Cu2SrZn10 (No. 69)
functional: r2SCAN
mean Bader atomic volume of strontium: 17.5 Å³
mean Bader atomic volume of copper: 14.0 Å³
mean Bader atomic volume of zinc: 15.4 Å³

CdGa30P30S (R3)
functional: r²SCANh
atomic volume: 20.3 Å3/atom

F8In2TlW (No. 12)
functional: r²SCAN+U
E above hull: 184 meV per atom
ρ_calc: 5.92 g/cc

YNi3Sn2 (P-62m)
functional: r2SCAN
bare plasma frequency ωpl: 2.60 eV
Fermi velocity vF (rms): 2.68 ×10⁵ m/s
product of electrical resistivity ρ and carrier mean free path λ: 21.1 ×10⁻¹⁶ Ω m²
minimum unscreened plasma frequency: 1.84 eV
largest principal plasma frequency: 3.67 eV
electrical resistivity times electron mean free path (ρ·λ) for transport along the best axis: 11.1 ×10⁻¹⁶ Ω m²